First-principles data

r2SCAN meta-GGA predicts that Sb-substituted Ni3In (1 of 6 In sites) has a volume change on formation from the elements of -14.0 %, a formation energy relative to the pure elements of -0.0692 eV/atom and an energy above the convex hull of competing phases of 0.045 eV/atom.

r2SCAN meta-GGA predicts that Ag-substituted Ni3In (2 of 18 Ni sites) has a volume change on formation from the elements of -11.91 %, a formation energy relative to the pure elements of -0.0095 eV/atom and an energy above the convex hull of competing phases of 0.1017 eV/atom.

r2SCAN meta-GGA predicts that Sb-substituted Cu3Sn (2 of 10 Sn sites) has a volume change on formation from the elements of -9.97 %, a formation energy relative to the pure elements of 0.0172 eV/atom and an energy above the convex hull of competing phases of 0.038 eV/atom.

r2SCAN meta-GGA gives Pt-substituted Cu3Sn (6 of 30 Cu sites) (remark: it fails the test of stability) a volume change on formation from the elements of -9.14 %, a formation energy relative to the pure elements of -0.134 eV/atom and an energy above the convex hull of competing phases of 0.091 eV/atom.

r2SCAN meta-GGA predicts that Ag3Sn with Zn substituted for 4 of the 18 Ag atoms and Sb for 1 of the 6 Sn atoms (remark: it fails the test of stability) has a volume change on formation from the elements of -4.18 %, a formation energy relative to the pure elements of 0.0404 eV/atom and an energy above the convex hull of competing phases of 0.062 eV/atom.

r2SCAN meta-GGA predicts that Fe3Sn2 with Ni on 1 of 12 Fe sites has a volume change on formation from the elements of -8.85 %, a formation energy relative to the pure elements of 0.000118 eV/atom and an energy above the convex hull of competing phases of 0.029 eV/atom.

r2SCAN meta-GGA predicts that AuGa2 has a volume change on formation from the elements of 1.47 %, a formation energy relative to the pure elements of -65.1 kJ/mol and an energy above the convex hull of competing phases of -23.1 kJ/mol.

r2SCAN meta-GGA gives AuSn2 with Ni on 2 of 8 Au sites and Pb on 2 of 16 Sn sites a volume change on formation from the elements of 0.359 %, a formation energy relative to the pure elements of -0.142 eV/atom and an energy above the convex hull of competing phases of 0.032 eV/atom.

r2SCAN meta-GGA predicts that Ag3Sn with Cu on 4 of 18 Ag sites and Zn on 1 of 6 Sn sites (remark: it fails the test of stability) has a volume change on formation from the elements of -4.94 %, a formation energy relative to the pure elements of 0.0281 eV/atom and an energy above the convex hull of competing phases of 0.055 eV/atom.

r2SCAN meta-GGA gives Co-substituted CuGa2 (1 of 7 Cu sites) a volume change on formation from the elements of -9.38 %, a formation energy relative to the pure elements of -0.0933 eV/atom and an energy above the convex hull of competing phases of 0.0089 eV/atom.

r2SCAN meta-GGA predicts that Au-substituted Ag9In4 (7 of 36 Ag sites) has a volume change on formation from the elements of -6.06 %, a formation energy relative to the pure elements of -0.1016 eV/atom and an energy above the convex hull of competing phases of 0.031 eV/atom.

r2SCAN meta-GGA gives Ag3Sn with Bi on 1 of 6 Sn sites a volume change on formation from the elements of -5.59 %, a formation energy relative to the pure elements of 0.00267 eV/atom and an energy above the convex hull of competing phases of 0.013 eV/atom.

r2SCAN meta-GGA predicts that the Pt7Zn12 crystal has a volume change on formation from the elements of -0.798 %, a formation energy relative to the pure elements of -994 kJ/mol, an energy above the convex hull of competing phases of -139 kJ/mol, a Young's modulus of 157 GPa, a bulk modulus B of 160 GPa and a shear modulus of elasticity of 59 GPa.

r2SCAN meta-GGA gives Sb-substituted PtAl (2 of 12 Al sites) (remark: it fails the test of stability) a volume change on formation from the elements of -8.81 %, a formation energy relative to the pure elements of -0.877 eV/atom and an energy above the convex hull of competing phases of 0.13 eV/atom.

r2SCAN meta-GGA gives Pt-substituted PdSn3 (4 of 8 Pd sites) a volume change on formation from the elements of -6.27 %, a formation energy relative to the pure elements of -0.324 eV/atom and an energy above the convex hull of competing phases of 0.033 eV/atom.

r2SCAN meta-GGA predicts that the CoGa crystal has a volume change on formation from the elements of -22.3 %, a formation energy relative to the pure elements of -35.4 kJ/mol, an energy above the convex hull of competing phases of -10.4 kJ/mol, a Young's modulus of 153 GPa, a bulk modulus B of 185 GPa and a shear modulus of elasticity of 56 GPa.

r2SCAN meta-GGA gives PdAl with Zn on 1 of 12 Pd sites and Sn on 2 of 12 Al sites (remark: it fails the test of stability) a volume change on formation from the elements of -7.52 %, a formation energy relative to the pure elements of -0.7623 eV/atom and an energy above the convex hull of competing phases of 0.0681 eV/atom.

r2SCAN meta-GGA predicts that Ni-substituted CuBi (6 of 12 Cu sites) has a volume change on formation from the elements of -10.9 %, a formation energy relative to the pure elements of 0.0466 eV/atom and an energy above the convex hull of competing phases of 0.047 eV/atom.

r2SCAN meta-GGA predicts that CuSn with Zn on 2 of 10 Cu sites has a volume change on formation from the elements of -3.03 %, a formation energy relative to the pure elements of -0.0353 eV/atom and an energy above the convex hull of competing phases of 0.020 eV/atom.

r2SCAN meta-GGA predicts that Cu3Sn with Zn substituted for 12 of the 30 Cu atoms and Sb for 1 of the 10 Sn atoms (remark: it fails the test of stability) has a volume change on formation from the elements of -2.82 %, a formation energy relative to the pure elements of 0.0434 eV/atom and an energy above the convex hull of competing phases of 0.12 eV/atom.

r2SCAN meta-GGA gives Sn-substituted NiAl3 (10 of 24 Al sites) (remark: it fails the test of stability) a volume change on formation from the elements of -7.19 %, a formation energy relative to the pure elements of -0.184 eV/atom and an energy above the convex hull of competing phases of 0.22 eV/atom.

r2SCAN meta-GGA predicts that Co-substituted AuSn (3 of 10 Au sites) has a volume change on formation from the elements of -3.47 %, a formation energy relative to the pure elements of -0.124 eV/atom and an energy above the convex hull of competing phases of 0.029 eV/atom.

r2SCAN meta-GGA predicts that PdSn3 with Au on 2 of 8 Pd sites has a volume change on formation from the elements of -4.56 %, a formation energy relative to the pure elements of -0.239 eV/atom and an energy above the convex hull of competing phases of 0.028 eV/atom.

r2SCAN meta-GGA gives Ni3Sn2 with Au substituted for 6 of the 12 Ni atoms and Zn for 2 of the 8 Sn atoms (remark: it fails the test of stability) a volume change on formation from the elements of -6.04 %, a formation energy relative to the pure elements of -0.166 eV/atom and an energy above the convex hull of competing phases of 0.058 eV/atom.